Simulation summary

ordered Mg0.5Cd0.5Se (P3m1, #156), Cd on the Se site, Wyckoff position 1a (0, 0, 0.63) by r²SCAN+rVV10 with HSE06 band edges -> 0–0 transition energy for hole capture starting from charge state +1 1.56 eV, reorganization energy for hole capture by the q = +1 defect 0.53 eV, average phonon energy for hole capture in charge state +1 14 meV, lower bound on the Huang–Rhys factor S for hole capture in charge state +1 38.2, classical barrier height Eb for nonradiative h⁺ capture at q = +1 0.50 eV, peak photon energy emitted if hole capture by the +1 charge state is radiative 1.03 eV